Calculated properties

| Formula | Space group | Case | Theory | Polar optical phonon (POP) fraction of intrinsic electron scattering at 300 K [%] | Fröhlich scattering rate for electrons in the pristine material at 300 K [per ps] | Electrical conductivity σ calculated with AMSET for 10¹⁹ cm⁻³ electron doping at 300 K [S/cm] |
|---|---|---|---|---|---|---|
| KO$_3$Ta | Pm$\bar{3}$m | temperature: 300, carriers: electrons, doping: 19 | DFT-r2SCAN | 97 | 31.2 | 362 |